We ran r²SCAN+rVV10 on tetragonal AgMg2InTe4 (I-42m, no. 121) and found that its hole effective mass mh* in the (001) plane is 0.75 m₀ and its c-axis hole mass mh,c is 0.83 m₀.

When monoclinic LaGa2Br5 (C2/c, no. 15) is calculated with r²SCAN+rVV10, the hole effective mass mh* at 10° to the [10−1] axis is 0.52 m₀, the hole effective mass along the b axis is 2.7 m₀ and the hole mass 20° off the ab-plane normal is 3.4 m₀.

We ran r2SCAN on monoclinic Sr2Cu2HfSe5 (C2/m, no. 12) and found that its hole effective mass along the b axis is 0.37 m₀, its c-axis hole mass mh,c is 1.1 m₀ and its mh* normal to the bc plane is 1.7 m₀.

When Na3TaSeS3 (R3m) is calculated with r²SCAN+rVV10, the hole effective mass mh* in the (001) plane is 9.2 m₀ and the c-axis hole mass mh,c is 12 m₀.

We ran r²SCAN+rVV10 on triclinic C8H9NO2S (P-1, no. 2) and found that its hole effective mass mh* at 17° to the [1−11] axis is 5.6 m₀, its m* of holes at 26° from the a-axis is 14 m₀ and its hole effective mass mh* at 7° to the [1−1−1] axis is 40 m₀.

When BaCaZr2O6 (Cmmm) is calculated with r2SCAN, the c-axis hole mass mh,c is 1.1 m₀, the hole effective mass along the b axis is 1.4 m₀ and the mh* (∥ a) is 5.8 m₀.

When orthorhombic GaCrSe3 (Pnma, no. 62) is calculated with r2SCAN, the hole effective mass along the b axis is 1.4 m₀, the mh* (∥ a) is 4.3 m₀ and the c-axis hole mass mh,c is 5.2 m₀.

When tetragonal CsKSrI4 (I4mm, no. 107) is calculated with r²SCAN+rVV10, the hole effective mass mh* in the (001) plane is 3.5 m₀ and the c-axis hole mass mh,c is 2.0 m₀.

When triclinic MgGe4V8O16F8 (P1, no. 1) is calculated with r²SCAN+U, the mh* (∥ a) is 30 m₀.

We ran r²SCAN+rVV10 on monoclinic C7H6CoN4 (C2/c, no. 15) and found that its mh* (∥ a) is 3.1 m₀ and its hole effective mass along the b axis is 13 m₀.

We ran r²SCAN+rVV10 on monoclinic vanadium(V) oxide (V2O5) (P2_1/c, no. 14) and found that its hole mass 32° off the ab-plane normal is 2.6 m₀, its m* of holes at 32° from the a-axis is 10 m₀ and its hole effective mass along the b axis is 11 m₀.

When SrB2Se4 (P21/c) is calculated with r2SCAN, the hole effective mass mh* at 6° from [001] is 0.52 m₀, the hole effective mass at 6° from the normal to the bc plane is 6.3 m₀ and the hole effective mass along the b axis is 8.3 m₀.

We ran r2SCAN on orthorhombic Pb2BiSbO8 (Cmmm, no. 65) and found that its hole effective mass along the b axis is 0.26 m₀, its c-axis hole mass mh,c is 0.76 m₀ and its mh* (∥ a) is 9.4 m₀.

We ran r²SCAN+rVV10 on triclinic C9H7I2Mo (P-1, no. 2) and found that its m* of holes at 9° from the a-axis is 2.7 m₀ and its hole mass 17° off the ab-plane normal is 6.8 m₀.

We ran r2SCAN on rhombohedral CdZn3Al8S16 (R3m, no. 160) and found that its hole effective mass mh* in the (001) plane is 0.96 m₀ and its c-axis hole mass mh,c is 1.5 m₀.

When trigonal NaPd2S3 (P-3m1, no. 164) is calculated with r2SCAN, the hole effective mass mh* in the (001) plane is 2.2 m₀ and the c-axis hole mass mh,c is 4.0 m₀.

We ran r²SCAN+U on CaTi3O(PO4)3 (P21/m) and found that its hole effective mass along the b axis is 5.8 m₀ and its hole effective mass at 10° from the normal to the bc plane is 27 m₀.

When C20H20Br4O8 (P-1) is calculated with r²SCAN+rVV10, the m* of holes at 19° from the a-axis is 1.3 m₀ and the hole effective mass mh* at 13° to the [110] axis is 8.7 m₀.

We ran r²SCAN+rVV10 on monoclinic Cs2NpSe3 (C2/m, no. 12) and found that its hole effective mass along the b axis is 2.7 m₀, its m* of holes at 3° from the a-axis is 5.6 m₀ and its hole mass 3° off the ab-plane normal is 31 m₀.

We ran r²SCAN+rVV10 on triclinic C12H18Cd3N12O2S4 (P-1, no. 2) and found that its m* of holes at 25° from the a-axis is 3.1 m₀, its hole effective mass at 20° from the b axis is 5.7 m₀ and its hole mass 3° off the ab-plane normal is 32 m₀.

We ran r²SCAN+U+rVV10 on VO(SeO3)·H2O (P-1) and found that its hole mass 42° off the ab-plane normal is 25 m₀ and its hole effective mass mh* at 35° from [001] is 45 m₀.

We ran r2SCAN on monoclinic CuInW2O8 (C2/c, no. 15) and found that its hole effective mass at 10° from the normal to the bc plane is 1.7 m₀, its hole effective mass mh* at 10° from [001] is 5.8 m₀ and its hole effective mass along the b axis is 7.8 m₀.

When NaSr3Y(PO4)3F (P-3) is calculated with r2SCAN, the hole effective mass mh* in the (001) plane is 13 m₀ and the c-axis hole mass mh,c is 9.1 m₀.

We ran r²SCAN+rVV10 on monoclinic Rb2Nd2US6 (C2/m, no. 12) and found that its hole effective mass along the b axis is 9.6 m₀ and its mh* (∥ a) is 24 m₀.

We ran r²SCAN+U on La2Co2O5 (Pnma) and found that its mh* (∥ a) is 2.7 m₀ and its c-axis hole mass mh,c is 4.4 m₀.

We ran r²SCAN+rVV10 on triclinic C16H21NOTi (P-1, no. 2) and found that its hole effective mass mh* at 5° to the [011] axis is 3.7 m₀, its m* of holes at 15° from the a-axis is 20 m₀ and its hole effective mass mh* at 15° to the [11−1] axis is 38 m₀.

We ran r²SCAN+rVV10 on Sr5Br8Cl2 (P4/n) and found that its hole effective mass mh* in the (001) plane is 8.7 m₀ and its c-axis hole mass mh,c is 13 m₀.

We ran r²SCAN+rVV10 on monoclinic Na2NpSnSe4 (P2/m, no. 10) and found that its hole mass 4° off the ab-plane normal is 0.39 m₀, its hole effective mass along the b axis is 1.7 m₀ and its m* of holes at 4° from the a-axis is 4.2 m₀.

When LiLa2ScS5 (Cmc21) is calculated with r2SCAN, the hole effective mass along the b axis is 1.1 m₀, the mh* (∥ a) is 1.5 m₀ and the c-axis hole mass mh,c is 1.5 m₀.

We ran r²SCAN+rVV10 on orthorhombic CsAcMnSe3 (Cmcm, no. 63) and found that its mh* (∥ a) is 1.7 m₀, its c-axis hole mass mh,c is 3.5 m₀ and its hole effective mass along the b axis is 6.0 m₀.

When trigonal MnScInF6 (P312, no. 149) is calculated with r²SCAN+U, the hole effective mass mh* in the (001) plane is 2.2 m₀ and the c-axis hole mass mh,c is 1.7 m₀.

When orthorhombic TaV2O6 (Amm2, no. 38) is calculated with r²SCAN+U, the c-axis hole mass mh,c is 0.95 m₀, the hole effective mass along the b axis is 3.2 m₀ and the mh* (∥ a) is 40 m₀.